Calculated properties

Calculations on LiNbO3 in C2/m with MACE-MPA-0+D3(BJ) (machine-learned potential) yield a unit cell volume (20 atoms) of 239.5 Å³.
With r2SCAN, we obtain for CaNiRuSi2 in I-4m2 a unit cell volume (10 atoms) of 159.1 Å³.